Calculated properties

We ran DFT-r2SCAN on amorphous Fe48Co22Ni19P11 (remark: a learned potential made the glass; this method failed its lab check) and found that its vibrational thermal conductivity κ_vib (300 K) is 0.96 W/(m·K). When Fe80Zr5B15 metallic glass (at.%) is calculated with DFT-r2SCAN (remark: a learned potential made the glass; this method failed its lab check), the vibrational thermal conductivity κ_vib (300 K) is 0.87 W/(m·K). We ran DFT-r2SCAN on amorphous Ni38Co30Fe20B12 (remark: a learned potential made the glass; some cells are partly ordered; this method failed its lab check) and found that its vibrational thermal conductivity κ_vib (300 K) is 0.98 W/(m·K). When Co65Nb6B29 metallic glass (at.%) is calculated with DFT-r2SCAN (remark: a learned potential made the glass; this method failed its lab check), the vibrational thermal conductivity κ_vib (300 K) is 0.89 W/(m·K). When Co34Fe23Ta18P25 metallic glass (at.%) is calculated with DFT-r2SCAN (remark: a learned potential made the glass; this method failed its lab check), the vibrational thermal conductivity κ_vib (300 K) is 0.55 W/(m·K).